Computed values

Crystal; Symmetry; Method; Result
Al₃BP₄; Amm2; hybrid DFT (HSE06); cell volume (16 atoms) 290.0 Å³
Ge₃Sn; P4̄m2; PBEsol+SOC; "unit-cell volume (4 atoms) 103.8 Å³; volume per atom 25.95 Å³"
Cu₃LiSe₃; R3̄m; DFT (r2SCAN); "volume of the unit cell (hexagonal axes) 766.9 Å³; number of atoms in the cell 42"
Cu₃LaO₆Y₂; C2/m; DFT (r2SCAN); volume of the unit cell (24 atoms) 388.7 Å³
body-centered cubic Ir; -; DFT (r2SCAN); unit cell volume (2 atoms) 29.64 Å³
RuSe₂Y₃; Immm; DFT (r2SCAN); "unit-cell volume (12 atoms) 289.2 Å³; volume per atom 24.10 Å³"
Nb2AlC MAX phase; P63/mmc; vdW-DF3-opt2; unit-cell volume (8 atoms) 115.8 Å³
C₁₈H₁₆N₂O₄; P1̄; r2SCAN+D3(BJ); "volume of the conventional unit cell 369.7 Å³; number of formula units Z 1; volume per atom 9.242 Å³"
Al₈NbTa₃; P3m1; DFT-PBEsol; "unit-cell volume 185.5 Å³; number of atoms in the cell 12"
Cd₂LuYb; Fm3̄m; DFT (r2SCAN); unit cell volume (Z = 4) 401.8 Å³
K2Cd2F2Br3Cl; Pm; SevenNet-0+D3(BJ) (machine-learned potential); "unit cell volume 279.4 Å³; number of atoms in the cell 10"
CuMg13HfTaMo4N20; P21; DFT (r2SCAN); "cell volume 1029 Å³; number of formula units Z 2"
GeSc₂Se; R3̄m; DFT (LDA); unit cell volume (hexagonal axes, Z = 3) 233.1 Å³
As₃GaIn₂; I4̄m2; DFT-PBEsol; "unit cell volume 316.0 Å³; number of atoms in the cell 12"
Sc2Pd4ZnSn; R-3m; DFT (r2SCAN); conventional cell volume (hexagonal axes, 24 atoms) 399.1 Å³
Sr₄CmTi₅O₁₅; C2/m; r2SCAN+U; "unit cell volume (50 atoms) 597.5 Å³; volume per atom 11.95 Å³"